First-principles data

* amorphous HfAl2O5, Se on O's site, mean over sites: HSE (remark: this method failed its lab check; a learned potential made the glass) U_eff = E(q+1) + E(q−1) − 2E(q) at q = +1 -0.33 eV
* amorphous Al₂SiO₅, silicon-site chromium (Cr_Si), mean over sites: HSE (remark: this method failed its lab check; a learned potential made the glass; HSE06 spreads holes too much in silica) U_eff = E(q+1) + E(q−1) − 2E(q) at q = 0 1.72 eV, U_eff = E(q+1) + E(q−1) − 2E(q) at q = -1 2.07 eV
* amorphous SnO₂, oxygen-site nitrogen (N_O), mean over sites: HSE (remark: this method failed its lab check; a learned potential made the glass) U_eff = E(q+1) + E(q−1) − 2E(q) at q = 0 -0.23 eV